[r²SCAN + spin-orbit coupling] BiSiTe3 (P-31m, #162) (remark: The undoped crystal's own electrons and holes change the coefficient by 10 μV/K or more up to 10¹⁹ per cm³ at 600 K and up to 10¹⁹ at 900 K, and the second set's often at heavier doping and lower temperature too. Those values, of which some even have their sign reversed, hang on the gap, and on giving electrons and holes the same relaxation time. r2SCAN usually makes a gap too narrow. HSE06 gives these bands a gap of 0.34 eV): S_undoped(300 K) = -232 μV/K, S_undoped(600 K) = -124 μV/K, S_undoped(900 K) = -62 μV/K
[r2SCAN] HfNiGa (P-62m, #189), -3% biaxial strain in the (0001) plane: cell parameter a = 6.611 angstrom, cell length c = 3.560 angstrom, theoretical density = 11.35 g/cm3, average nearest-neighbour interatomic distance = 2.537 angstrom, shortest Ni–neighbor distance in the first coordination shell = 2.447 angstrom, distance from nickel to the furthest atom in its first coordination sphere = 2.713 angstrom